Simulation summary

cubic AuNb6Ta(221) surface (No. 200) by r²SCAN -> surface energy 2.49 J/m²
monoclinic Ru2Sc3Y2 (No. 12) by r²SCAN -> states at the Fermi level 0.94 per eV per atom
Ba2Au6Ge (P-3m1) by r²SCAN (remark: metallic, and in good metals electrons carry most of the heat) -> bulk over shear modulus 4.05, longitudinal sound speed 2.76 km/s, transverse sound speed 1.19 km/s, mean sound speed 1.35 km/s, Debye temperature 140 K, minimum lattice thermal conductivity 0.35 W/(m K)
tetragonal AuCuMg2Sc2Zn2 (No. 115) by r²SCAN -> width of hyperbolic range 0.00 eV, mean interband ε2 from 800 to 2500 nm 35
tetragonal FeNiPd6 (No. 123) by r²SCAN -> mean Bader basin volume (Fe) 10.6 Å³, mean Bader basin volume (Ni) 11.3 Å³, mean Bader basin volume (Pd) 15.4 Å³
AgCuGa2Te2Se2 (C2), Se vacancy, in the growth that favours it most by r²SCAN+rVV10 with HSE06 band edges -> formation energy with Fermi level at valence band top (charge +2) 1.63 eV, formation energy with Fermi level at valence band top (charge 0) 1.48 eV, formation energy with Fermi level at valence band top (charge -1) 2.55 eV, formation energy with Fermi level at valence band top (charge -2) 3.62 eV
ZrVNiSi3 (Amm2) by r²SCAN -> volume 14.5 Å³ per atom
Y3Ag3TeS8 (R-3m) by r²SCAN shifted to the HSE06 gap -> calculated onset above band gap 0.07 eV, onset of direct absorption at 10 per μm 2.74 eV, direct absorption at 589 nm 0.00 per μm, efficiency of an ideal solar cell 0.5 μm thick by direct absorption 15.8 %